crystal  symmetry  functional  result
Cu-Ni-Al compound CuNi3Al6  Amm2  HSE06  density of states within about 0.4 eV of the Fermi level 0.159 states/eV per atom
Bi3FeO7 (bismuth iron oxide)  P21  PBEsol+DMFT at 600 K  share of one kind of magnetic ion in the states at the poorer edge of the gap by DMFT 3 %